Calculated properties

1. InAlO3 in R3c: PET-MAD-S 1.6 (machine-learned potential) cell volume V (hexagonal axes) 305.6 Å³, number of formula units Z 6
2. Ba2MgAu3 in Pmmn: r²SCAN cell volume V (Z = 2) 348.0 Å³
3. ordered Zr0.75Ti0.25Se2 in Cmmm: r²SCAN cell volume V 618.7 Å³, number of atoms in the cell 24, volume per atom 25.78 Å³
4. CaBiGaO4 in Cmcm: r²SCAN cell volume V (28 atoms) 412.2 Å³
5. InAl3PAs3 in R3m: PBE cell volume V (hexagonal axes, 48 atoms) 1163 Å³
6. K3P4N6F4(PF6) in R-3: r²SCAN cell volume V (hexagonal axes) 979.9 Å³, number of atoms in the cell 72, volume per atom 13.61 Å³
7. ordered Zr0.5Ti0.5Ge2 in F222: PET-OMAD-S (machine-learned potential) cell volume V (24 atoms) 399.6 Å³, volume per atom 16.65 Å³
8. Lu3Pt5Al6 in Immm: r²SCAN cell volume V (Z = 2) 479.9 Å³
9. HfV2C in Cmmm: PBEsol cell volume V 105.9 Å³, number of formula units Z 2
10. Ag2Te3 in Immm: r2SCAN+D3(BJ) cell volume V (10 atoms) 281.8 Å³
11. CoNi3Al4 in P4/mmm: PBEsol cell volume V (Z = 1) 93.06 Å³, volume per atom 11.63 Å³
12. X2 phase Y2SiO5: HSE06+D3 cell volume V (Z = 8) 833.9 Å³